[r2SCAN] luzonite-type InGa3As4: fixed-lattice el-ph contribution to dE_g/dT at 300 K = -0.20 meV/K, electron-phonon zero-point renormalization of the band gap (fixed lattice) = -29 meV, vibrational correction to the static bandgap at 300 K without lattice expansion = -73 meV
[r2SCAN] Li7NbO6 (R3): rate of change of band-gap energy with temperature at 300 K = -0.84 meV/K, ΔE_g(ZPR) = -887 meV, total bandgap shift (zero-point + thermal) at 300 K = -1008 meV, band gap shift ΔE_g at 300 K relative to 0 K = -121 meV, average electronic contribution to the dielectric constant = 3.40
[r2SCAN] Sn2OF5 (C2/m): fixed-lattice el-ph contribution to dE_g/dT at 300 K = -1.90 meV/K, electron-phonon zero-point renormalization of the band gap (fixed lattice) = -673 meV, vibrational correction to the static bandgap at 300 K without lattice expansion = -1046 meV
[r2SCAN] LiNbO2 (R3m): fixed-lattice el-ph contribution to dE_g/dT at 300 K = -0.50 meV/K, electron-phonon zero-point renormalization of the band gap (fixed lattice) = -282 meV, vibrational correction to the static bandgap at 300 K without lattice expansion = -366 meV